Calculated properties

r²SCAN+U+rVV10 predicts that RbKMn2Br6 in C2/c has a magnitude of e²qQ/h at the K site of 1.09 MHz, a highest K NQR frequency of 0.616 MHz, a principal EFG component V<sub>zz</sub> at the Mn site of 3.37 ×10²¹ V/m², an electric field gradient asymmetry η at the manganese nucleus of 0.90, a magnitude of e²qQ/h at the Mn site of 26.9 MHz and a highest Mn NQR frequency of 7.23 MHz.
r²SCAN+rVV10 gives MnCrTe4 in P2/m a magnitude of e²qQ/h at the Cr site of 1.65 MHz and a highest Cr NQR frequency of 0.827 MHz.
r²SCAN gives trigonal ZnTiN<sub>2</sub> in P3m1, #156 a magnitude of e²qQ/h at the Ti site of 15.2 MHz and a highest Ti NQR frequency of 3.26 MHz.
r²SCAN gives orthorhombic TaNbZn in Cmmm, #65 a magnitude of e²qQ/h at the Zn site of 4.89 MHz and a highest Zn NQR frequency of 1.36 MHz.
r²SCAN gives LiSrInF6 in P312 a magnitude of e²qQ/h at the Sr site of 21.1 MHz, a highest Sr NQR frequency of 3.51 MHz, a principal EFG component V<sub>zz</sub> at the In site of 2.42 ×10²¹ V/m², an electric field gradient asymmetry η at the indium nucleus of 0.00, a magnitude of e²qQ/h at the In site of 45.2 MHz and a highest In NQR frequency of 7.53 MHz.
r²SCAN predicts that tetragonal Hf<sub>3</sub>Mn<sub>2</sub>Zn in P4/mmm, #123 has a magnitude of e²qQ/h at the Zn site of 1.06 MHz and a highest Zn NQR frequency of 0.318 MHz.
r²SCAN gives monoclinic Ti<sub>2</sub>Ta<sub>2</sub>C<sub>3</sub> in C2/m, #12 a magnitude of e²qQ/h at the Ta site of 1826 MHz and a highest Ta NQR frequency of 390 MHz.
r²SCAN gives trigonal MgHfTeO<sub>6</sub> in P-31c, #163 a magnitude of e²qQ/h at the O site of 6.54 MHz and a highest O NQR frequency of 1.90 MHz.